DFT results

| compound | symmetry | method | theoretical separation of the self-trapped hole level from the CBM (any SOC correction included in the gap) [eV] |
|---|---|---|---|
| Ba2SiS4 (barium thiosilicate) | P21/m, No. 11 | derived from HSE06, and from the study of self-trapping (r2SCAN+rVV10, with the carrier's self-interaction removed), with any spin-orbit correction | 3.04 |